According to DFT-r2SCAN, Ga16Co3Y4 [P4/mmm] has a T_c (μ* = 0.10) of 0.00 K and a T_c (μ* = 0.16) of 0.00 K.